DFT results

1. Br1 La3 S4 (Pnma, no. 62), partner: Al(001): r²SCAN+rVV10 adhesion energy per unit area on Al(001) calculated with r2SCAN+rVV10 0.60 J/m2, r2SCAN+rVV10 wetting ratio with Al(001) 0.24, interfacial energy γ with the aluminum (001) surface calculated using r2SCAN+rVV10 1.25 J/m2